Task: estimate the r²SCAN result for GaZnLa$_2$ (No. 123).
Answer: rigidity modulus 25.5 GPa, modulus of elasticity 65.4 GPa, Poisson's ratio (μ) 0.28, crystal density 6.41 g cm⁻³, bulk modulus of elasticity 50.5 GPa and Ranganathan–Ostoja-Starzewski anisotropy index 0.53

Task: estimate the PBEsol result for Ac$_2$CdO$_4$ (No. 139).
Answer: volume per atom 16 Å3/atom

Task: estimate the MACE-MPA-0 (machine-learned potential) result for As$_3$GaN$_4$ (No. 156) (remark: without LO-TO splitting).
Answer: top zone-centre optical mode 525 cm-1

Q: What does r²SCAN give for Pt$_5$Ni$_4$Mn (No. 47)?
A: The average Bader charge of Mn is 1.01 e, the average Bader charge of Ni is 0.42 e and the average Bader charge of Pt is -0.54 e.